{"compound": "C2H6O2N4", "space_group": "P21/c", "method": "HSE06 hybrid DFT", "calculated E_g [eV]": 4.19}
{"compound": "CuC10N2H8Cl4", "space_group": "P-1", "method": "r2SCAN+rVV10", "calculated E_g [eV]": 1.58}